First-principles data

When SnInCuSe₄ [I-4, #82] is calculated with r2SCAN+rVV10 and r2SCAN, the orientationally averaged clamped-ion permittivity is 9.21.
We ran Stillinger-Weber (force field) on Hg₂Cd₄STe₅ [P3m1, #156] (under biaxial strain of +1% in the (0001) plane) and found that its lowest zone-center optical phonon frequency (negative if imaginary) is 23.28 cm⁻¹.
When FeScGe [P4/nmm, #129] is calculated with DFT (r2SCAN) (remark: metallic, and in good metals electrons carry most of the heat), the Pugh's ductility index (B/G) is 1.65, the speed of sound (longitudinal) is 5.79 km s⁻¹, the transverse elastic wave velocity v_t is 3.35 km s⁻¹, the average acoustic velocity is 3.72 km s⁻¹, the Debye temperature is 434 K and the minimum phonon thermal conductivity is 1.1 W/(m·K).
When Rh₃La [R-3m, #166] is calculated with DFT (r2SCAN), the SC gap is 0.99 meV, the relative spread of SC gap values is 61 %, the London penetration depth λ_L is 77 nm, the superconducting coherence length is 31 nm, the phonon-enhanced Sommerfeld coefficient is 20 mJ/(K² mol of formula units) and the D(E_F) including both spins is 0.99 per eV per atom.
We ran DFT (r2SCAN) on Ga₆ON₅ [P3m1, #156] and found that its calculated density is 5.99 g/cm3, its formation energy with respect to competing phases is 51 meV/atom and its atomization energy per atom is 4.44 eV per atom.
When Re2C [P63mc] is calculated with DFT (r2SCAN), the shear modulus of elasticity is 275 GPa and the tensile modulus is 678 GPa.
When the PtY₃(100) surface [Pnma, #62] (outermost layer Y, subsurface Pt) is calculated with DFT (r2SCAN), the mean in-plane tensile surface stress is 1.1 N/m.
When the PdOsRe₃Ti₅(201) surface [Pm, #6] is calculated with DFT (r2SCAN), the surface energy is 2.86 J m⁻².
We ran r2SCAN+rVV10, against HSE06's band edges on a hydrogen interstitial in TaAu₂AgTe₄ [P-42c, #112] and found that its deepest defect energy level (above the VBM or below the CBM, whichever is closer) is 0.37 eV, its E_C − E_D is 1.34 eV, its acceptor ionisation energy (E_A − E_V) is 0.37 eV and its formation energy of H_i⁺ at the VBM is 1.37 eV.
When cubic Co₂MnSi(110) deposited on CsCl-type ErMg(110), fit 3 is calculated with r2SCAN+rVV10, the ideal work of separation (W_sep) is 3.25 J m⁻², the closest atomic contact across the interface is 2.62 Å and the CPD is 0.958 eV.
We ran r2SCAN+D3(BJ) on C6H8Br4Hg2N2 [P-1] and found that its computed direct band gap is 2.922 eV.
We ran r2SCAN+rVV10 on Al₅Ga₂Ru₆Li₄ [I4/mmm, #139] and found that its shear modulus of elasticity is 47 GPa and its tensile modulus is 114 GPa.
We ran hybrid DFT (HSE06) on AlAuSe₂ [I-42d, #122] (cell parameters taken from AgAlSe₂) and found that its computed direct band gap is 1.108 eV and its reciprocal of the direction-averaged inverse hole effective mass is 0.356 m_e.
We ran PET-OMat-S (machine-learned potential) on ScAlGe [I4/mmm] and found that its incompressibility is 84 GPa.
We ran r2SCAN+U on Ca2FeMoO6 [C2/m] and found that its mean combined spin moment of each Fe atom and the polarization it induces is 4 μB.
When GaHg₂CuTe₄ [I-42m, #121] is calculated with r2SCAN+rVV10, the crystal elongation from the Wulff construction is 1, the ECS flatness is 1.12, the dominant facet family's share of the equilibrium crystal shape (ECS) area is 36.7 %, the weighted surface energy γ̄ (Wulff shape) is 0.36 J m⁻², the formation energy of a 5 nm nanoparticle is -0.140 eV per atom and the Wulff crystal sphericity is 0.93.
When huntite-type SmGa₃B₄O₁₂ is calculated with hybrid DFT (HSE06) (remark: 4f levels left out), the computed direct band gap is 6.93 eV.
When Zr₂HfS₂Se₄ [P3m1, #156] (under biaxial strain of +1.5% in the (0001) plane) is calculated with r2SCAN+D3(BJ) (remark: without LO-TO splitting), the highest optical phonon frequency at Γ is 312 cm⁻¹.
When YbCa₂AsCl₃ [P4/mmm, #123] is calculated with r2SCAN+rVV10, the m_h* (ab plane) is 26 m_e and the c-axis hole mass m_h,c is 8.8 m_e.
When Nd2B5 [C2/c] is calculated with DFT (r2SCAN), the total mag. moment w/o 4f contribution is 0.20 μB per formula unit, the non-4f contribution to the magnetisation is 0.025 T and the percentage spin polarisation at E_F without 4f moments is 22.
We ran r2SCAN with HSE06 band edges on Zr on Bi's site in AgBi4F13 [I-4] (in the growth that favours it most) and found that its E_f(q = 0, E_F = E_VBM) is 2.69 eV and its E_f(q = -1, E_F = E_VBM) is 6.93 eV.
When aluminium vanadate [I-43d, #220] is calculated with DFT (r2SCAN), the incompressibility is 56 GPa.
When Al₂₃Ni₆Gd₄ [C2/m, #12] is calculated with DFT (r2SCAN), the incompressibility is 105 GPa.
We ran r2SCAN+rVV10 on tetragonal WO₃(001) deposited on tetragonal Ba₃SiO₅(001) and found that its ideal work of separation (W_sep) is 0.692 J m⁻² and its closest atomic contact across the interface is 2.78 Å.